formula & symmetry & method & remark & result \\
\hline
glassy silicon magnesium oxynitride (Mg/(Si+Mg) = 0.05, N/(N+O) = 0.13) & - & r2SCAN+rVV10 & a learned potential made the glass; the cells have voids & mean Born charge (Mg) 2.04 e; mean Born charge (N) -1.97 e; mean Born charge (O) -1.67 e; mean Born charge (Si) 3.20 e \\
Ir$_3$Zr$_2$Hf & Immm & r2SCAN meta-GGA & - & volume 18 Å³/atom \\
interface of Al$_{0.75}$Ga$_{0.25}$As$_{0.0625}$Sb$_{0.9375}$ with In$_{0.1875}$Al$_{0.5625}$Ga$_{0.25}$As$_{0.5625}$Sb$_{0.4375}$, coherently strained to (110)-oriented InAs & - & HSE06 with spin–orbit coupling & - & electron barrier from the first layer into the second -0.586 eV; hole barrier from the first layer into the second 0.157 eV; theoretical first layer's gap 1.360 eV; theoretical second layer's gap 0.932 eV \\
CrKP$_2$SeS$_6$ & C2 & r2SCAN+rVV10 shifted to the HSE06 gap & - & refractive index at long wavelengths 2.32; electronic permittivity 5.40; refractive index at 589 nm 2.46; birefringence at long wavelengths 0.218; birefringence at 589 nm 0.286; Abbe number 12 \\